First-principles data

| compound | space group | method | result |
|---|---|---|---|
| Ta3Nb4Ru7 | P4mm | PET-OMat-S (machine-learned potential) | conventional cell volume (14 atoms) 226.5 Å³ |
| CsSrBr3 | Pnma | r²SCAN+rVV10 | conventional cell volume (20 atoms) 796.2 Å³ |
| TiHf3N4 | Pmmm | DFT-PBEsol | conventional cell volume 87.64 Å³; number of formula units Z 1; volume per atom 10.96 Å³ |
| LiLaAg2P2 | P-3m1 | PET-OMAD-S (machine-learned potential) | conventional cell volume 108.5 Å³; number of atoms in the cell 6; volume per atom 18.08 Å³ |